[PET-OMat-S (machine-learned potential)] ZrTa₃Zn₂ (space group Fmm2): unit-cell volume = 422.0 Å³, number of atoms in the cell = 24, volume per atom = 17.58 Å³
[GGA-PBEsol] Nb₂RuTe₄ (space group C2/m): unit-cell volume (14 atoms) = 309.6 Å³, volume per atom = 22.12 Å³
[GGA-PBE] wurtzite ZnTe (space group P6₃mc): unit-cell volume (Z = 2) = 118.1 Å³, volume per atom = 29.53 Å³
[r2SCAN+rVV10] Ba2CdAs2 (space group Cmc21): unit-cell volume (20 atoms) = 645.0 Å³, volume per atom = 32.25 Å³
[rigid-ion Morse (force field)] Sr₂Zr₇O₁₆ (space group R-3): unit-cell volume (hexagonal axes) = 980.1 Å³, number of formula units Z = 3
[GGA-PBEsol] Sc₄InYN₆ (space group Cm): unit-cell volume = 286.9 Å³, number of atoms in the cell = 24, volume per atom = 11.95 Å³
[r²SCAN] NaAuO₂ (space group Cmcm): unit-cell volume = 213.0 Å³, number of atoms in the cell = 16
[r2SCAN+D3(BJ)-ATM] Pt2Pd3Cu (space group P4/mmm): unit-cell volume = 86.01 Å³, number of atoms in the cell = 6, volume per atom = 14.33 Å³
[r²SCAN] Gd₄O₅ (space group Pbca): unit-cell volume (Z = 8) = 1279 Å³
[r²SCAN] CaNi₂Sb₂ (space group I4/mmm): unit-cell volume = 202.0 Å³, number of formula units Z = 2, volume per atom = 20.20 Å³
[r2SCAN+rVV10] Sr₁₉In₈N₇ (space group Fm-3m): unit-cell volume (Z = 4) = 3767 Å³, volume per atom = 27.70 Å³
[HSE12s] ScPdAg (space group Cmcm): unit-cell volume (Z = 4) = 213.0 Å³, volume per atom = 17.75 Å³
[GFN1-xTB (tight binding)] RuCo2NiSi8 (space group Pmmm): unit-cell volume = 175.4 Å³, number of atoms in the cell = 12
[PET-OMat-S (machine-learned potential)] Cs₂Mg₃N₂S (space group P6/mmm): unit-cell volume = 264.1 Å³, number of formula units Z = 1
[r2SCAN+rVV10] Ba₂W₂N₅ (space group C2/m): unit-cell volume (Z = 2) = 299.3 Å³
[r²SCAN] Ca8Ga2Ge (space group C2/m): unit-cell volume = 670.3 Å³, number of formula units Z = 2
[r²SCAN] Fe₅Co₃ (space group P2/m): unit-cell volume = 91.68 Å³, number of formula units Z = 1, volume per atom = 11.46 Å³
[HSE] Ba₈S₇ (space group Fm-3m): unit-cell volume = 2116 Å³, number of atoms in the cell = 60
[GGA-PBEsol] VWRh₆ (space group P4/mmm): unit-cell volume = 108.6 Å³, number of atoms in the cell = 8
[PET-OMat-S (machine-learned potential)] ordered CaGaAlSe₁.₅S₂.₅ (space group P1): unit-cell volume (14 atoms) = 344.8 Å³
[optB88-vdW] Pt₅Se₄ (space group P2₁/c): unit-cell volume (Z = 2) = 348.1 Å³
[GGA-PBEsol] Ti₄Al (space group I4/mmm): unit-cell volume (10 atoms) = 164.0 Å³
[r²SCAN] Pd₃Al (space group Pm-3m): unit-cell volume (Z = 1) = 58.17 Å³
[r²SCAN] LaCoO₂F (space group P4/mmm): unit-cell volume = 61.00 Å³, number of formula units Z = 1
[SevenNet-l3i5 (machine-learned potential)] Ga₂NAs (space group Pmn2₁): unit-cell volume = 135.1 Å³, number of atoms in the cell = 8
[r2SCAN+rVV10] SnP₂Se₆ (space group R3): unit-cell volume (hexagonal axes, 27 atoms) = 703.1 Å³
[r²SCAN] Pb2Ta2O7 (space group C2/m): unit-cell volume = 401.1 Å³, number of formula units Z = 2, volume per atom = 18.23 Å³
[r²SCAN] BeGeN2 (space group Pca21): unit-cell volume (Z = 4) = 148.8 Å³
[r²SCAN] Cs₂PbBr₆ (space group Fm-3m): unit-cell volume = 1354 Å³, number of formula units Z = 4, volume per atom = 37.60 Å³
[GGA-PBEsol] Cu₅NiCo₂ (space group I4/mmm): unit-cell volume = 175.9 Å³, number of formula units Z = 2
[r2SCAN+D3(BJ)] roquesite (CuInS₂): unit-cell volume = 334.1 Å³, number of atoms in the cell = 16
[GGA-PBEsol] ordered In₀.₂Ga₀.₂Al₀.₆P (space group Imm2): unit-cell volume = 426.1 Å³, number of atoms in the cell = 20